| Compound | Symmetry | System | Method | γ [mJ/(mol K²)] |
|---|---|---|---|---|
| VW(0 0 1) surface | P4/nmm, no. 129 | 12.2 Å film | PBEsol+DMFT | 7.340 |
| Ti3FeCoZn | I4/mmm | - | PBEsol+DMFT | 18.222 |
| ScZrTiAl(1 0 0) surface | P4/nmm, no. 129 | 4.2 Å film | PBEsol+DMFT | 15.700 |
| Zr2PtPdGa2 | P-6m2, no. 187 | - | PBEsol+DMFT | 8.028 |
| W4V2CN | P-3m1, no. 164 | - | PBEsol+DMFT | 18.112 |
| CoRh | Pnma | on the lattice of CoNi | PBEsol+DMFT | 11.316 |
| LaCo2Ga | R-3m, no. 166 | - | PBEsol+DMFT | 22.716 |
| TiSn2 | I4/mcm | - | PBEsol+DMFT | 5.298 |
| MgNi2In | P63/mmc | - | PBEsol+DMFT | 8.576 |
| Fe7SnAl4 | P-3m1 | - | PBEsol+DMFT | 125.2 |
| NbW2O6 | P42/mnm | - | PBEsol+DMFT | 13.059 |
| MoPt3 | Pmmm, no. 47 | - | PBEsol+DMFT | 7.584 |
| MgZr2Rh | P4mm, no. 99 | +0.5% uniaxial strain along [110] | PBEsol+DMFT | 4.228 |
| VNi | P4/mmm, no. 123 | +1% uniaxial strain along [001] | PBEsol+DMFT | 6.000 |
| YCoSi | P4/nmm, no. 129 | - | PBEsol+DMFT | 8.157 |
| NbMnCoPt | Pmmm, no. 47 | - | PBEsol+DMFT | 42.76 |
| 1T-cobalt diselenide (CoSe2) | - | freestanding sheet, 3 layers | PBEsol+DMFT | 4.938 |
| LaTi2Ga2 | I4/mmm, no. 139 | on the lattice of LaSc2Ga2 | PBEsol+DMFT | 34.450 |
| FeV2S6 | C2/m | - | PBEsol+DMFT | 8.937 |
| Ti3Mn2Fe | P4/mmm, no. 123 | +1.5% biaxial strain in the (001) plane | PBEsol+DMFT | 15.786 |
| CoNi | Pmma, no. 51 | at 5 GPa | PBEsol+DMFT | 43.52 |
| vanadium(IV) sulfide (VS2) | R3m, no. 160 | - | PBEsol+DMFT | 11.304 |
| Hf2CrNi | P4/mmm, no. 123 | on the lattice of Hf2CrPt | PBEsol+DMFT | 24.344 |
| TiCrMo2C2N2 | P3m1, no. 156 | 1 + 1 superlattice | PBEsol+DMFT | 12.104 |
| Mo6NiGa | Pm-3, no. 200 | - | PBEsol+DMFT | 17.544 |
| TaPt2Si3 | - | slab model of the (010) surface, about 9 Å thick (on the ordered crystal's own axes), with V for the outermost Ta | PBEsol+DMFT | 15.018 |
| Ir3Ni3Cu | Cm, no. 8 | - | PBEsol+DMFT | 31.129 |
| Ti3Ru2Ir | I4/mmm | - | PBEsol+DMFT | 10.416 |
| VSi3C4 | Cm | - | PBEsol+DMFT | 16.968 |
| La2PdAuO6 | R-3, no. 148 | - | PBEsol+DMFT | 6.61 |
| TaCoIr | Pmma, no. 51 | - | PBEsol+DMFT | 3.762 |
| Ti2V3Si4 | P2_1/c, no. 14 | - | PBEsol+DMFT | 12.222 |